First-principles data

SevenNet-0 (machine-learned potential) run on PtZrF6 (R-3, #148) (remark: doubtful: it relaxed to a cell whose proportions differ from the given one's by over 8%) finished: lowest zone-center optical phonon frequency (negative if imaginary) = 58.10 1/cm
r2SCAN run on CrNi2 (Immm, #71), at the lattice parameters of MoNi2 finished: lowest zone-center optical phonon frequency (negative if imaginary) = 148.4 1/cm
r2SCAN run on Mg3ZnS4 (I-42m, #121) finished: lowest zone-center optical phonon frequency (negative if imaginary) = 115.2 1/cm, ε∞ (isotropic average) = 4.116, orientationally averaged refractive index in the long-wavelength limit = 2.029, linear birefringence (e-ray index minus o-ray index) = 0.002
PET-OMAD-S (machine-learned potential) run on InAl3N3As (Pm, #6), under 16 GPa pressure finished: lowest zone-center optical phonon frequency (negative if imaginary) = 69.94 1/cm
PBEsol run on InRhF6 (R-3) finished: lowest zone-center optical phonon frequency (negative if imaginary) = 135.3 1/cm, ε∞ (isotropic average) = 3.352, orientationally averaged refractive index in the long-wavelength limit = 1.831
r2SCAN run on LuSF (P4/nmm, #129) finished: lowest zone-center optical phonon frequency (negative if imaginary) = 81.74 1/cm, ε∞ (isotropic average) = 5.459, orientationally averaged refractive index in the long-wavelength limit = 2.336
PET-OMat-S (machine-learned potential) run on TaNbSi2As2 (P4mm, #99) finished: lowest zone-center optical phonon frequency (negative if imaginary) = 113.5 1/cm
rVV10 run on SnO (P63mc) finished: lowest zone-center optical phonon frequency (negative if imaginary) = 42.87 1/cm